When an Al-for-Zn substitution in InZnGeAs3 (#8) (under the most favorable growth conditions for the defect) is calculated with r2SCAN+rVV10 with HSE06 band edges (remark: further charges may be stable), the charge-state +1 formation energy (E_F at the VB maximum) is -0.13 eV and the charge-state 0 formation energy (E_F at the VB maximum) is 0.17 eV.
When Mg on Ti's site in Mg4TiN4 (P-1) (in the growth that favours it most) is calculated with r2SCAN with HSE06 band edges (remark: further charges may be stable), the charge-state 0 formation energy (E_F at the VB maximum) is 3.23 eV, the charge-state -1 formation energy (E_F at the VB maximum) is 4.12 eV and the charge-state -2 formation energy (E_F at the VB maximum) is 5.81 eV.
When a S-site vacancy in Mo2WSe2S4 (#156) (1b site at fractional coordinates 1/3, 2/3, 0.42, optimal growth conditions for forming this defect) is calculated with r2SCAN+rVV10 with HSE06 band edges, the charge-state 0 formation energy (E_F at the VB maximum) is 1.93 eV, the charge-state -1 formation energy (E_F at the VB maximum) is 2.84 eV and the charge-state -2 formation energy (E_F at the VB maximum) is 4.22 eV.
When O on N's site in CaMg3SiN4 (I41/a) (site 16f at 0.09 0.42 0.18, in the growth that favours it most) is calculated with r2SCAN with HSE06 band edges, the charge-state +1 formation energy (E_F at the VB maximum) is -1.59 eV, the charge-state 0 formation energy (E_F at the VB maximum) is 1.78 eV and the charge-state -1 formation energy (E_F at the VB maximum) is 5.40 eV.
We ran r2SCAN+rVV10 with HSE06 band edges on the Ca self-interstitial in MgCa5Te6 (#12) (under the most favorable growth conditions for the defect) (remark: further charges may be stable) and found that its charge-state 0 formation energy (E_F at the VB maximum) is 3.60 eV.
When Al on Hf's site in Hf3N4 (C2/m) (site 4i at 0.23 0 0.73, in the growth that favours it most) is calculated with r2SCAN with HSE06 band edges, the charge-state +3 formation energy (E_F at the VB maximum) is 1.56 eV, the charge-state +2 formation energy (E_F at the VB maximum) is 2.49 eV, the charge-state +1 formation energy (E_F at the VB maximum) is 3.37 eV and the charge-state -1 formation energy (E_F at the VB maximum) is 3.88 eV.
We ran r2SCAN+rVV10 with HSE06 band edges on a F-for-S substitution in Cd2HgSeS2 (#36) (under the most favorable growth conditions for the defect) and found that its charge-state +1 formation energy (E_F at the VB maximum) is -0.12 eV and its charge-state -1 formation energy (E_F at the VB maximum) is 2.43 eV.
When B vacancy in Sr2Sc2(B2O5)(BO3)2 (P-1) (site 2i at 0.15 0.84 0.9, in the growth that favours it most) is calculated with r2SCAN with HSE06 band edges, the charge-state +3 formation energy (E_F at the VB maximum) is 2.28 eV, the charge-state +2 formation energy (E_F at the VB maximum) is 1.94 eV, the charge-state +1 formation energy (E_F at the VB maximum) is 2.38 eV, the charge-state 0 formation energy (E_F at the VB maximum) is 3.74 eV, the charge-state -1 formation energy (E_F at the VB maximum) is 5.80 eV and the charge-state -2 formation energy (E_F at the VB maximum) is 8.88 eV.
When an Al-for-Ti substitution in TiCaSiO5 (#15) (under the most favorable growth conditions for the defect) is calculated with r2SCAN with HSE06 band edges, the charge-state +2 formation energy (E_F at the VB maximum) is -0.66 eV, the charge-state 0 formation energy (E_F at the VB maximum) is 1.45 eV and the charge-state -1 formation energy (E_F at the VB maximum) is 2.67 eV.
We ran r2SCAN+rVV10 with HSE06 band edges on an O-site vacancy in C14H8Cu2N6O (#15) (chemical potential limit: equilibrium with host decomposition phases) (remark: further charges may be stable) and found that its charge-state -1 formation energy (E_F at the VB maximum) is 3.46 eV.
When a Sn-for-In substitution in GaInO3 (#148) (under the most favorable growth conditions for the defect) is calculated with r2SCAN with HSE06 band edges, the charge-state +1 formation energy (E_F at the VB maximum) is -3.10 eV and the charge-state 0 formation energy (E_F at the VB maximum) is 0.30 eV.
When Li on Sr's site in Ba3Sr4O7 (Immm) (site 4i at 0 0 0.29, in the growth that favours it most) is calculated with r2SCAN with HSE06 band edges (remark: further charges may be stable), the charge-state -1 formation energy (E_F at the VB maximum) is 2.03 eV.
We ran r2SCAN with HSE06 band edges on a F-for-Se substitution in CuLaOSe (#129) (under the most favorable growth conditions for the defect) and found that its charge-state +1 formation energy (E_F at the VB maximum) is 1.38 eV, its charge-state 0 formation energy (E_F at the VB maximum) is 2.90 eV and its charge-state -1 formation energy (E_F at the VB maximum) is 3.51 eV.
When a Zr-for-Al substitution in Al7BN8 (#8) (Wyckoff site 4b, x = 0.34, y = 0.24, z = 0.17, growth conditions minimizing the defect formation energy) is calculated with r2SCAN with HSE06 band edges, the charge-state +1 formation energy (E_F at the VB maximum) is -1.11 eV, the charge-state 0 formation energy (E_F at the VB maximum) is 2.65 eV, the charge-state -1 formation energy (E_F at the VB maximum) is 6.95 eV, the charge-state -2 formation energy (E_F at the VB maximum) is 12.14 eV and the charge-state -3 formation energy (E_F at the VB maximum) is 17.34 eV.
When F on O's site in Bi6ZnO7(PO4)2 (C2) (site 4c at 0.07 0.91 0.71, in the growth that favours it most) is calculated with r2SCAN with HSE06 band edges, the charge-state +1 formation energy (E_F at the VB maximum) is -2.47 eV and the charge-state -1 formation energy (E_F at the VB maximum) is 4.86 eV.
When Bi vacancy in Bi2GeO5 (Cmc21) (in the growth that favours it most) is calculated with r2SCAN with HSE06 band edges (remark: further charges may be stable), the charge-state +3 formation energy (E_F at the VB maximum) is 2.45 eV, the charge-state +2 formation energy (E_F at the VB maximum) is 2.83 eV, the charge-state +1 formation energy (E_F at the VB maximum) is 3.58 eV, the charge-state 0 formation energy (E_F at the VB maximum) is 4.91 eV, the charge-state -1 formation energy (E_F at the VB maximum) is 6.42 eV and the charge-state -3 formation energy (E_F at the VB maximum) is 8.53 eV.
When a Li-for-Cd substitution in CdCuAgSiTe4 (#82) (under the most favorable growth conditions for the defect) is calculated with r2SCAN+rVV10 with HSE06 band edges, the charge-state 0 formation energy (E_F at the VB maximum) is 0.48 eV and the charge-state -1 formation energy (E_F at the VB maximum) is 0.52 eV.
When a Si-site vacancy in Ba2Si5N8 (#31) (2a position (0, 0.6, 0.47), optimal growth conditions for forming this defect) is calculated with r2SCAN with HSE06 band edges (remark: further charges may be stable), the charge-state +2 formation energy (E_F at the VB maximum) is 5.71 eV, the charge-state +1 formation energy (E_F at the VB maximum) is 6.49 eV, the charge-state 0 formation energy (E_F at the VB maximum) is 7.66 eV, the charge-state -1 formation energy (E_F at the VB maximum) is 8.78 eV, the charge-state -2 formation energy (E_F at the VB maximum) is 10.82 eV and the charge-state -3 formation energy (E_F at the VB maximum) is 12.86 eV.
When an Al-for-Mg substitution in Ga2MgBa2P4 (#12) (under the most favorable growth conditions for the defect) is calculated with r2SCAN with HSE06 band edges, the charge-state +1 formation energy (E_F at the VB maximum) is -0.01 eV and the charge-state 0 formation energy (E_F at the VB maximum) is 0.90 eV.
We ran r2SCAN with HSE06 band edges on Sc vacancy in BaPr2Sc2O7 (P42/mnm) (in the growth that favours it most) and found that its charge-state -3 formation energy (E_F at the VB maximum) is 9.41 eV.
When a Nd-for-Sr substitution in Sr-hardystonite (ZnSr2Si2O7) (under the most favorable growth conditions for the defect) is calculated with r2SCAN with HSE06 band edges (remark: further charges may be stable), the charge-state +1 formation energy (E_F at the VB maximum) is -3.30 eV, the charge-state 0 formation energy (E_F at the VB maximum) is 1.85 eV and the charge-state -1 formation energy (E_F at the VB maximum) is 8.23 eV.
When P vacancy in CuP10 (P-1) (site 2i at 0.17 0.13 0.01, in the growth that favours it most) is calculated with r2SCAN+rVV10 with HSE06 band edges, the charge-state 0 formation energy (E_F at the VB maximum) is 2.12 eV and the charge-state -1 formation energy (E_F at the VB maximum) is 2.55 eV.
We ran r2SCAN with HSE06 band edges on a Pm-for-Sc substitution in TiScSbO6 (#163) (under the most favorable growth conditions for the defect) and found that its charge-state 0 formation energy (E_F at the VB maximum) is 0.25 eV.
We ran r2SCAN with HSE06 band edges on Li at an interstitial site in Y2S3 (#62) (under the most favorable growth conditions for the defect) and found that its charge-state +1 formation energy (E_F at the VB maximum) is -1.26 eV and its charge-state 0 formation energy (E_F at the VB maximum) is 0.17 eV.